First-principles data

ceria (CeO2) [Fm-3m], C on O's site by r²SCAN with HSE06 band edges (remark: further charges may be stable) -> 0–0 transition energy for hole capture starting from charge state -1 2.33 eV, dFC (hole capture, initial charge state -1) 0.52 eV, average vibrational quantum for hole capture by a center of charge -1 45 meV, lower bound to the Huang-Rhys S factor for hole capture at a centre in charge state -1 11.5, classical energy barrier for hole capture by multiphonon emission at charge -1 1.56 eV, peak photon energy emitted if hole capture by the -1 charge state is radiative 1.81 eV
half-Heusler LiMgP by DFT (r2SCAN) -> energy separation between the two highest valence bands 0.00 eV